DFT results

compound & symmetry & functional & remark & result \\
\hline
Mn2Pd6B & Fm-3m & r2SCAN & - & E$_{hull}$ 0.0 meV/atom; E$_{coh}$ 4.59 eV atom⁻¹; D(E$_F$) 0.18 per eV per atom; Sommerfeld parameter γ from the bare DOS at E$_F$ 3.78 mJ/(mol K²); D$_{calc}$ 9.79 g cm⁻³ \\
orthorhombic LaMn$_2$SiN & Cmcm & PBEsol+DMFT & not the ground state & γ 49.435 mJ/(mol K²) \\